Computed values

With DFT (r2SCAN), we obtain for AsNaS2 (P2_1/c) a modulus of rigidity (G) of 9.6 GPa, a Young's modulus E of 24.8 GPa, a Poisson's coefficient ν of 0.29, a calculated density of 2.84 g cm⁻³, a bulk modulus under hydrostatic loading of 17.7 GPa and a universal elastic anisotropy index of 2.5. Measurements on it find a density of 2.86 g/cm³ (monoclinic, directly measured density).
With DFT (r2SCAN), we obtain for ZrNiP (P-6m2) (remark: metallic, and in good metals electrons carry most of the heat) a κe (Wiedemann–Franz, 300 K) of 17 W/mK, a B/G ratio of 1.79, a longitudinal sound velocity vL of 6.88 km s⁻¹, a transverse elastic wave velocity vt of 3.89 km s⁻¹, a vm of 4.33 km s⁻¹, a ΘD of 526 K and an amorphous limit of the lattice thermal conductivity of 1.4 W/mK.
With DFT (r2SCAN), we obtain for the N5Rb3W2(100) surface (I4_1) (remark: may be polar) an E_surf of 0.85 J m-2.
With DFT (r2SCAN), we obtain for ScMn3S4 (Pm-3m) (remark: not the ground state) a Poisson's ratio (Hill) of 0.264, a longitudinal sound speed in the polycrystalline material of 6.292 km s⁻¹, a polycrystalline transverse sound velocity of 3.564 km s⁻¹ and a Debye temperature (elastic) of 453.7 K.
With DFT (r2SCAN), we obtain for L12-ordered AgCu3 a vibrational contribution to the free energy at 50 K of 27 meV per atom, a vibrational contribution to the free energy at 100 K of 23 meV per atom, a vibrational contribution to the free energy at 200 K of 2 meV per atom, a vibrational contribution to the free energy at 298 K of -30 meV per atom, a vibrational contribution to the free energy at 600 K of -172 meV per atom and a vibrational contribution to the free energy at 1000 K of -419 meV per atom.
With r²SCAN+rVV10, we obtain for ordered Rb0.5Li0.5SmS2 (Cmcm) (remark: 4f levels left out) an energy above the ground-state hull of 0.0 meV per atom and a calculated density of 4.36 g cm⁻³.
With DFT-PBEsol, we obtain for InNi9Sn2 (P4/mmm) a unit cell dimension a of 3.680 Å, a lattice parameter c of 11.03 Å, a calculated density of 9.786 g cm⁻³ and an average nearest-neighbor distance of 2.591 Å.
With r²SCAN+rVV10, we obtain for La3P4Y (Cmmm) a worst-axis resistivity scaling figure of merit ρ0 × λ of 617 ×10⁻¹⁶ Ω m².
Calculations on a PrCd(110)/manganese aluminum (201) stack with r²SCAN+rVV10 yield a work of interfacial separation of 2.26 J m-2, a closest atomic contact across the interface of 2.76 Å and a contact potential difference V_CPD of -0.907 eV.
With DFT (r2SCAN), we obtain for Ag3Hf2Pt (P4mm) a magnetic moment of 0.00 Bohr magnetons per atom.
With DFT (r2SCAN), we obtain for Ca2RhZn3 (P6_3/mmc) a bulk modulus of 69 GPa.
Calculations on CuGa2MgPd2 (P-3m1) with DFT (r2SCAN) yield a CIE L* of 77, an a* of 5, a CIELAB yellow-blue coordinate b* of 2 and a CIELAB chroma of 5.
Calculations on Cd2PbSe4Zn (P1) (P1-ordered, unlike-pair fraction 54%) with DFT-PBEsol yield an average volume per atom of 26.7 Å3/atom.
Calculations on Ca substituting for Sr (Ca_Sr) in CuGa4Ir3Sr2 (P-4m2) (25% Ca-doped) with DFT (r2SCAN) yield a unit cell dimension a of 4.278 Å, a lattice parameter c of 10.23 Å, an average distance from the impurity site to the 16 nearest atoms of 3.278 Å and a ΔV/V (per-atom volumes) of -1.273 %.
With DFT (LDA), we obtain for a (0001) thin film of Nb5Ta2 (approx. thickness: 13 Å, orientation: {111} (parent cubic basis)) a work function Φ of 4.13 eV.
With DFT (LDA), we obtain for niggliite (PtSn) a DOS near EF (about ±0.2 eV) of 0.388 states/eV per atom and a mean Fermi velocity ⟨vF⟩ of 9.231 10⁵ m/s.
Calculations on Ba2Co2LaO8Ta (P2/m) with r²SCAN+U yield a conduction-band effective mass along b of 0.31 m_0 and an electron effective mass along a of 0.31 m_0.
Calculations on a neutral missing B atom (V_B) (3-fold site) in KBOC (R3m) (60-atom simulation cell) with DFT (r2SCAN) yield a net spin magnetisation per cell of 1 μB and a largest single-site spin moment (m_max) of 0.633 μB.
Calculations on the (112) surface of YPd2O4 (I41/a) with DFT (r2SCAN) yield an E_surf of 1.68 J m-2.
With r²SCAN+rVV10 with HSE06 band edges, we obtain for monolayer HfSe2 on Al(100) (remark: this method failed a lab check: a barrier's change between two contacts, against spectra) an n-type barrier height of 0.272 eV and a p-type barrier height of 0.864 eV.
Calculations on C21H13CdNO4 (P-1) with hybrid DFT (HSE06) yield a theoretical min. direct gap of 3.59 eV and a theoretical electronic band gap Eg with SOC included of 3.54 eV.
Calculations on C3HfMoTa2 (R3m) with SevenNet-l3i5 (machine-learned potential) yield a C44 of 81.28 GPa, a Poisson's ratio (Hill) of 0.333, a longitudinal sound speed in the polycrystalline material of 5.333 km s⁻¹, a polycrystalline transverse sound velocity of 2.667 km s⁻¹ and a Debye temperature (elastic) of 381.5 K.
Calculations on R-3m Bi(01-12) on Pna21 ZnSiN2(010) with r²SCAN+rVV10 with HSE06 band edges (remark: this method failed a lab check: a barrier's change between two metals on one substrate) yield an n-type barrier height of 2.37 eV and a p-type barrier height of 2.51 eV.
With DFT (r2SCAN), we obtain for lutetium trihydride (P-3c1) a reflectance at a wavelength of 450 nm of 32 %, a reflectance at a wavelength of 550 nm of 28 %, a reflectance at a wavelength of 633 nm of 27 % and a reflectance at a wavelength of 650 nm of 27 %.